Calculated properties

According to r2SCAN, AuPtPd in P3m1 has an average volume per atom of 15.9 Å^3/atom.